Calculated properties

Task: estimate the PBEsol result for K2LuTlI6 [R3].
Answer: hole effective mass (harmonic mean over directions) 1.229 m_e, isotropic shear modulus μ (Hill approximation) 3.80 GPa, Hill Young's modulus E_H 10.37 GPa, elastic constant C11 20.48 GPa and elastic constant C12 13.52 GPa

Q: What does r2SCAN+rVV10 give for P2O5 [P21/m]?
A: The shear modulus is 27 GPa and the modulus of elasticity is 65 GPa.
Experiment gives P2O5 (amorphous) a shear modulus of 12.1 GPa and a Young's modulus of 31.1 GPa.

Task: estimate the r2SCAN result for CsHg [P-1].
Answer: single-crystal elastic constant C11 10.9 GPa, single-crystal elastic constant C12 4.7 GPa, single-crystal elastic constant C13 5.6 GPa, single-crystal elastic constant C22 11.0 GPa, single-crystal elastic constant C23 5.7 GPa and single-crystal elastic constant C33 13.2 GPa

Task: estimate the vdW-DF-C09 result for LiVRhTl [F-43m].
Answer: calculated energy gap 0.38 eV

Task: estimate the r2SCAN result for Pd4BBi [C2/c].
Answer: shear modulus 30.0 GPa, modulus of elasticity 83.7 GPa, Poisson's ratio σ 0.39, density ρ 11.4 g/cc, bulk modulus of elasticity 132 GPa and A^U 1.5

Task: estimate the r2SCAN result for CaPt2ZnGa [I-4m2].
Answer: bulk modulus B 107 GPa

Task: estimate the HSE06 result for Li2YbVF8 [I-4].
Answer: calculated smallest direct band-gap energy E_g,dir 4.21 eV

Task: estimate the r2SCAN result for Ca2MgSi2 [C2/m].
Answer: calculated energy gap 0.00 eV

Task: estimate the r2SCAN result for RhZn [C2/m].
Answer: 4d-projected local density of states at the Fermi level per eV per rhodium atom 0.53 and 3d-projected local density of states at the Fermi level per eV per zinc atom 0.012

Task: estimate the r2SCAN result for NbAg2Au8 [C2/m].
Answer: free-carrier plasma energy without interband screening 2.77 eV, minimum unscreened ħω_p over polarizations 2.16 eV, solar absorptivity of the opaque material 37 %, VLT (10 nm film) 12 %, width of the hyperbolic region 0.00 eV and mean imaginary part of the interband dielectric function from 800 to 2500 nm 43

Task: estimate the HSE06 result for the (001) surface of Y2Pt2In3 [C2/m] (13.6 Å film).
Answer: E_vac − E_F 3.97 eV

Task: estimate the HSE06 result for O vacancy in HfSiO4 [I41/amd] (remark: some electrons of v_O(-3) may be the host's own).
Answer: (-2/-3) level relative to the valence band maximum 6.68 eV and (-2/-3) level's depth below the conduction band minimum 0.56 eV

Task: estimate the r2SCAN result for Ti3P-type Ta3Si (101).
Answer: E_vac − E_F 4.30 eV

Q: What does r2SCAN with HSE06 band edges give for a chlorine substitutional on oxygen in LaLuO3 [Pnma] (4c position, (x, y, z) = (0.45, 0.25, 0.62), growth chemical potentials minimizing the defect's E_form)?
A: The formation energy E_f of the defect with charge +1 for a Fermi level at the top of the valence band is -2.06 eV, the formation energy E_f of the defect with charge 0 for a Fermi level at the top of the valence band is 4.22 eV and the formation energy E_f of the defect with charge -1 for a Fermi level at the top of the valence band is 9.22 eV.

Task: estimate the r2SCAN+rVV10 result for amorphous Ga0.79Si0.21O1.6 (remark: a learned potential made the glass).
Answer: harmonic specific heat at 100 K 0.213 J g⁻¹ K⁻¹, harmonic specific heat at 150 K 0.321 J g⁻¹ K⁻¹, harmonic specific heat at 200 K 0.407 J g⁻¹ K⁻¹, harmonic specific heat at 250 K 0.475 J g⁻¹ K⁻¹, harmonic specific heat at 300 K 0.527 J g⁻¹ K⁻¹ and harmonic specific heat at 400 K 0.599 J g⁻¹ K⁻¹

Task: estimate the r2SCAN result for Hf2TiRh [P4/mmm].
Answer: interband imaginary permittivity ε″ at 3 eV 10 and interband imaginary permittivity ε″ at 5 eV 10

Task: estimate the r2SCAN+U result for Ba2CaMnV2F14 [C2/c].
Answer: minimum V–F interatomic distance 1.89 Å, minimum Mn–F interatomic distance 2.05 Å, minimum Ca–F interatomic distance 2.23 Å and minimum Ba–F interatomic distance 2.68 Å

Task: estimate the r2SCAN+U result for Co3(P2O7)2 [P-1].
Answer: ∂E_g/∂p -70.3 meV/GPa, calculated volumetric deformation potential of the energy gap 0.79 eV, calculated a_V (lowest direct gap) 0.56 eV, d ln M/d ln V -0.02 and bulk modulus of elasticity 11.3 GPa

Task: estimate the PET-MAD-S 1.6 (machine-learned potential) result for LiK2BiI6 [R3].
Answer: minimum optical phonon frequency ω_min at the Γ point (imaginary modes negative) 27.67 cm⁻¹

Task: estimate the HSE06 result for Cs3Np3ZrS8 [R-3m].
Answer: calculated smallest direct band-gap energy E_g,dir 0.87 eV

Task: estimate the PET-OMat-S (machine-learned potential) result for BaSrZn4Bi4 [Pmmn] (2/2 SL).
Answer: ΔE_f -0.33 eV atom⁻¹

Q: What does r2SCAN shifted to the HSE06 gap with spin–orbit coupling give for K4Na2BiSb [P-6m2]?
A: The long-wavelength refractive index is 2.84, the electronic part of the relative permittivity (ε_el) is 8.08, the real part of the complex refractive index at 589 nm is 3.02, the Δn(λ → ∞) is 0.231, the 589 nm birefringence is 0.126 and the direct absorption onset at α = 1 μm⁻¹ is 0.64 eV.

Task: estimate the PBEsol result for La6Ce3N10 [C2/m].
Answer: net magnetic moment μ 0.00 μB per atom

Task: estimate the PBEsol result for Zr4PdAu [Cmmm].
Answer: minimum optical phonon frequency ω_min at the Γ point (imaginary modes negative) 32.65 cm⁻¹